Simulation summary

Crystal & Space group & Functional & Result \\
\hline
cubic Ba4Al7Ge16 & P-43n, no. 218 & r2SCAN meta-GGA & conventional cell volume 1280 Å³; number of formula units Z 2 \\
La2TaNb3Ir4 & C222 & OFR2 & unit-cell volume 417.9 Å³; number of formula units Z 2; volume per atom 20.90 Å³ \\